r2SCAN run on Mo4Rh2Ir3 (space group C2/m) finished: resistivity times mean free path along worst axis = 12.4 ×10⁻¹⁶ Ω m²
r2SCAN run on BaLa2VN4 (space group Cmcm, no. 63) finished: formation energy = -1.35 eV/atom
r²SCAN+rVV10 run on Na2SrPaS4 (space group I-4m2, no. 119) finished: mean Bader basin volume (Na) = 9.5 Å³, mean Bader basin volume (Sr) = 17.8 Å³, mean Bader basin volume (Pa) = 20.9 Å³, mean Bader basin volume (S) = 34.2 Å³
r2SCAN run on (110) Ba3Pt2O7 surface (space group Cc, no. 9), O (out of 4 O) termination above O finished: work function = 4.92 eV
r²SCAN+U shifted to the HSE06 gap run on Cr2MoO6 (space group P42/mnm) finished: refractive index at long wavelengths = 2.64, electronic permittivity = 6.97, refractive index at 589 nm = 2.96, birefringence at long wavelengths = 0.122, birefringence at 589 nm = 0.105, onset of direct absorption at 1 per μm = 2.35 eV
r²SCAN+rVV10 run on Fr2GeSe3 (space group C2/m, no. 12) finished: electrons per atom (filled shells, Ge 4s) = 1.3, band centre from the valence band top (filled shells, Ge 4s) = -9.12 eV, electrons per atom (filled shells, Ge 4p) = 2.3, electrons per atom (filled shells, Se 4p) = 4.8, band centre from the valence band top (filled shells, Se 4p) = -1.34 eV
r²SCAN+U run on Ba2MoF8 (space group C2/m, no. 12) finished: Curie Weiss temperature = -0.67 K
r²SCAN+rVV10 run on Lu2SnAt2 (space group R-3m, no. 166) finished: distance to the next valence band = 0.00 eV
r²SCAN with spin–orbit coupling run on LaCuW2O8 (space group P-1, no. 2), conduction electrons (remark: The undoped crystal's own electrons and holes change the coefficient by 10 μV/K or more up to 10¹⁸ per cm³ at 900 K, and the second set's often at heavier doping and lower temperature too. Those values hang on the gap, and on giving electrons and holes the same relaxation time. r2SCAN usually makes a gap too narrow. HSE06 gives these bands a gap of 2.64 eV) finished: Seebeck coefficient at 600 K (doping 1e+18 per cm³) = -741 μV/K, Seebeck coefficient at 600 K (doping 1e+19 per cm³) = -543 μV/K, Seebeck coefficient at 600 K (doping 1e+20 per cm³) = -344 μV/K, Seebeck coefficient at 600 K (doping 1e+21 per cm³) = -138 μV/K
PBEsol run on Sr3Ag2Mg2P4 (space group P-3m1, no. 164) finished: elastic constant C33 = 89.04 GPa, elastic constant C44 = 40.24 GPa, Poisson's ratio (Hill average) = 0.226, longitudinal speed of sound in a polycrystal = 5.176 km/s, transverse speed of sound in a polycrystal = 3.081 km/s, elastic Debye temperature = 358.8 K
r2SCAN run on Ca2Au5Ge3 (space group Ibam, no. 72) finished: volume = 20.6 Å³/atom
r²SCAN+U run on CaZn2MnF8 (space group I-4) finished: electron mass (in the ab plane) = 0.51 m_e, electron mass (along c) = 0.53 m_e